Computed values

Q: What does r²SCAN give for In4Ba4AsP3 in Pm?
A: The cell volume (12 atoms) is 370.3 Å³.